crystal & symmetry & system & method & result \\
\hline
TaW4Cr4 & I4/mmm & biaxial ε∥ = +1%, (001) plane & r2SCAN & near-Fermi-level density of states (DOS, window half-width ≈ 0.2 eV) 0.495 states/eV per atom; energy difference ΔE with respect to the unstrained lattice 4.464 meV per atom; average in-plane stress (tensile positive) 5.056 GPa \\
LaYTa2(PO4)4(SO4)2 & P1 & - & HSE06 & formation energy per atom -2.51 eV/atom \\